Simulation summary

Task: estimate the r²SCAN result for CaCo2Al3Si4 (P-3m1).
Answer: magnetic moment 0.00 μB/formula unit

Q: What does r²SCAN+rVV10 give for Ga7 In1 N8 (Cm)?
A: The magnetic moment per formula unit is 0.00 μB.

Task: estimate the r²SCAN result for RbLaF4 (Pnma).
Answer: total spin moment per formula unit 0.00 μB

Task: estimate the r²SCAN result for Ru5 Ti1 V4 (P4/mmm).
Answer: magnetic moment 3.16 μB per formula unit

Q: What does r²SCAN+U give for potassium metatitanate (Cmcm)?
A: The magnetic moment is 0.00 μB/formula unit.

Q: What does rev-vdW-DF2 give for hafnium tritelluride (Cmcm)?
A: The magnetic moment is 0.00 μB/formula unit.

Task: estimate the r²SCAN+U result for Mn1 Na1 Ni2 O6 (C2).
Answer: magnetic moment 0.00 μB per formula unit

Q: What does r²SCAN give for MnPd5As (P4/mmm)?
A: The magnetic moment per formula unit is 4.59 μB.

Task: estimate the r²SCAN+rVV10 result for Ac6 I10 Pt1 (P-1).
Answer: total magnetic moment per formula unit 0.00 μB

Task: estimate the r²SCAN result for Co6 Ni1 (R-3).
Answer: total magnetic moment per formula unit 11.7 Bohr magnetons

Task: estimate the r²SCAN result for SrB2O3F2 (P21/c).
Answer: net magnetic moment 0.00 μB/formula unit

Q: What does HSE give for Ga1 K3 S3 (P2₁/c)?
A: The magnetic moment is 0.00 μB per formula unit.